Task: estimate the r²SCAN result for MgV4Rh5 (P4/mmm).
Answer: modulus of rigidity (G) 90.1 GPa, Young's modulus of elasticity 234 GPa, negative ratio of transverse to axial strain 0.30, crystal density 8.88 g/cm^3, bulk modulus 197 GPa and A^U 0.75

Task: estimate the r2SCAN + SOC result for Rb<sub>3</sub>Hg<sub>2</sub>Br<sub>7</sub> (Cmmm).
Answer: spin splitting ΔE<sub>VB</sub> 0.00 meV, linear-in-k valence-band spin-splitting parameter 0.00 eV Å, magnitude of the conduction-band spin splitting 0.00 meV and conduction-band spin-splitting coefficient α 0.00 eV Å

Task: estimate the HSE result for a randomly mixed alloy of AgGa(Te<sub>1−x</sub>S<sub>x</sub>)<sub>2</sub> (x = 0.75) (I-42d).
Answer: calculated E<sub>g</sub> (with SOC) 1.43 eV

Task: estimate the r²SCAN result for AlPSSe<sub>3</sub> (P1).
Answer: low-frequency dielectric constant 7.8

Task: estimate the r2SCAN+rVV10 result for SrMg2Bi2 (P-3m1) (at 300 K).
Answer: phonon frequency below which 50% of the heat is carried 44 cm-1 and phonon frequency below which 90% of the heat is carried 76 cm-1

Task: estimate the r²SCAN result for MAX-phase niobium gallium carbide (+0.8% isotropic strain within the (10-10) plane).
Answer: minimum optical phonon frequency ω<sub>min</sub> at the Γ point (imaginary modes negative) 80.80 cm-1

Q: What does r²SCAN give for Sr<sub>2</sub>PtZn<sub>3</sub> (Cm)?
A: The K<sub>0</sub> is 43 GPa.

Task: estimate the PBEsol+DMFT at 600 K result for VCrGaN (P6<sub>3</sub>mc) (double counting: following, bands: pbesol, kelvin: 600).
Answer: magnetic-ion share of the DMFT DOS at the gap edge where that share is smaller (0 if gapless or if a wide band sets the gap) 0.00 %

Task: estimate the HSE result for Eu<sub>2</sub>TiF<sub>8</sub> (C2/m).
Answer: calculated smallest valence-to-conduction band separation at the same k-point 0.16 eV

Q: What does r²SCAN give for Mg<sub>2</sub>PtGe (P6<sub>3</sub>/mmc)?
A: The K<sub>0</sub> is 99 GPa.

Q: What does HSE give for LiScGeO4 (Pnma)?
A: The optical permittivity ε<sub>opt</sub> is 3.29, the optical refractive index is 1.81, the birefringence is 0.029, the R (below E<sub>g</sub>) is 0.084 and the electronic polarisability is 8.18 Å³ per formula unit.

Q: What does r2SCAN+U give for Sr<sub>8</sub>Cr<sub>3</sub>RuO<sub>16</sub> (I422)?
A: The elastic tensor component C<sub>11</sub> is 249 GPa, the elastic tensor component C<sub>12</sub> is 80.7 GPa, the elastic tensor component C<sub>13</sub> is 78.4 GPa, the elastic tensor component C<sub>33</sub> is 250 GPa, the elastic tensor component C<sub>44</sub> is 70.4 GPa and the elastic tensor component C<sub>66</sub> is 93.3 GPa.

Task: estimate the r²SCAN result for Mn<sub>2</sub>IrSi (I-4m2).
Answer: calculated E<sub>g</sub> (with SOC) 0.00 eV

Q: What does r2SCAN+rVV10 give for C8H8HoNO9 (P-1)?
A: The K<sub>0</sub> is 32 GPa.

Task: estimate the r2SCAN+U result for Ca<sub>2</sub>V(HPO<sub>4</sub>)<sub>2</sub>(PO<sub>4</sub>)·H<sub>2</sub>O (C2/c).
Answer: principal component of the electric field gradient at the calcium site -5.23 ×10²¹ V/m², EFG asymmetry parameter η at the Ca site 0.25, magnitude of C<sub>Q</sub>(Ca) 5.16 MHz, highest-frequency Ca NQR line 1.10 MHz, principal component of the electric field gradient at the vanadium site -8.10 ×10²¹ V/m² and EFG asymmetry parameter η at the V site 0.60

Task: estimate the r2SCAN+rVV10 result for Zr<sub>3</sub>Te<sub>2</sub> (I4/mmm).
Answer: ratio of absorption cross-section to particle volume for a small sphere suspended in water at wavelengths of 400 to 700 nm 10 μm²/μm³ and ratio of absorption cross-section to particle volume for a small sphere suspended in water at wavelengths of 700 to 1350 nm 6.2 μm²/μm³

Task: estimate the PBEsol+DMFT result for Zr<sub>2</sub>FeIr<sub>2</sub>CoAl<sub>2</sub> (P-4m2).
Answer: largest persistent d-electron local moment in the paramagnet 0.611 μ_B, largest instantaneous d-shell moment m<sub>inst</sub> 1.696 μ_B and quasiparticle mass enhancement factor m*/m<sub>b</sub> 1.887

Task: estimate the r²SCAN result for Sc<sub>10</sub>NiZn<sub>3</sub> (P6<sub>3</sub>/mmc).
Answer: atomic volume 20.9 Å^3/atom

Task: estimate the r2SCAN with HSE06 band edges result for a vacancy on the In sublattice in AgMg<sub>2</sub>InS<sub>4</sub> (I-42m) (under the most favorable growth conditions for the defect) (remark: further charges may be stable).
Answer: formation energy at the VBM for charge state +3 1.38 eV, formation energy at the VBM for charge state +2 1.74 eV, formation energy at the VBM for charge state +1 1.72 eV, formation energy at the VBM for charge state 0 3.03 eV, formation energy at the VBM for charge state -1 4.58 eV and formation energy at the VBM for charge state -2 6.48 eV

Q: What does r²SCAN give for Nb<sub>2</sub>Ru<sub>5</sub>SiB<sub>2</sub> (P4/mbm)?
A: The modulus of rigidity (G) is 163 GPa and the Young's modulus of elasticity is 413 GPa.

Q: What does r2SCAN+rVV10 shifted to the HSE06 gap give for K<sub>5</sub>CuPoO<sub>2</sub> (P4/mmm)?
A: The refractive index perpendicular to the c axis at 589 nm is 1.90 and the RI at 589 nm (along c) is 1.97.

Task: estimate the r²SCAN result for HfZr<sub>2</sub>Pt (P4/mmm).
Answer: optical reflectivity R at 450 nm 52 %, optical reflectivity R at 550 nm 64 %, optical reflectivity R at 633 nm 65 % and optical reflectivity R at 650 nm 65 %

Q: What does DFT-LDA give for a substitutional P impurity at the N site in ScZrN (P3m1) (1 in every 9 substituted) (remark: doubtful: it includes the strain energy of another functional's geometry)?
A: The substitution energy is 2.45 eV.

Q: What does r2SCAN+U+rVV10 give for RbZn2MnCl8 (P-1)?
A: The convex hull distance ΔE<sub>hull</sub> is 56 meV/atom and the crystal density is 3.15 g/cm^3.

Task: estimate the HSE06 + SOC result for electrons in SrMgSn (Pnma).
Answer: thermoelectric power at 300 K and a carrier density of 1e+18 cm⁻³ -26 μV/K, thermoelectric power at 300 K and a carrier density of 1e+19 cm⁻³ -68 μV/K, thermoelectric power at 300 K and a carrier density of 1e+20 cm⁻³ -105 μV/K and thermoelectric power at 300 K and a carrier density of 1e+21 cm⁻³ -38 μV/K

Task: estimate the r²SCAN result for YMg2ZrAu4 (P4/mmm).
Answer: avg. Bader vol. (Y) 14.7 Å^3, avg. Bader vol. (Mg) 6.2 Å^3, avg. Bader vol. (Zr) 13.8 Å^3 and avg. Bader vol. (Au) 29.0 Å^3

Q: What does GFN1-xTB (tight binding) give for Pb4Se2STe (Cm)?
A: The atomic volume is 26.2 Å^3/atom.

Task: estimate the HSE result for a randomly mixed alloy of CuAl<sub>x</sub>B<sub>1−x</sub>Se<sub>2</sub> (x = 0.107) (I-42d).
Answer: calculated band gap 2.45 eV

Task: estimate the r2SCAN+U result for CaMo2O4 (Fd-3m) (at 600 K).
Answer: 50% quantile of the κ<sub>L</sub>-weighted phonon frequency distribution for a 100 nm grain size 78 cm-1 and 90% quantile of the κ<sub>L</sub>-weighted phonon frequency distribution for a 100 nm grain size 206 cm-1

Task: estimate the r2SCAN+rVV10 result for Ni(110) on Zn<sub>2</sub>SnO<sub>4</sub>(010) [spinel (110)] (remark: this method failed a lab check: work of separation).
Answer: work of separation (WoS) 2.67 J/m2

Task: estimate the r2SCAN+rVV10 result for Mg<sub>2</sub>MnSe<sub>3</sub> (Imm2).
Answer: c<sub>V</sub>(298 K) 0.407 kJ/(kg K)

Task: estimate the r2SCAN+rVV10 result for La<sub>6</sub>As<sub>4</sub>P (Cmcm).
Answer: 5d-projected electron count per La site in the occupied bands 2.0, 4f-projected electron count per La site in the occupied bands 0.1, centroid of the occupied La 4f PDOS (E<sub>F</sub> = 0) -2.06 eV, 4s-projected electron count per As site in the occupied bands 1.5, centroid of the occupied As 4s PDOS (E<sub>F</sub> = 0) -10.38 eV and 4p-projected electron count per As site in the occupied bands 3.7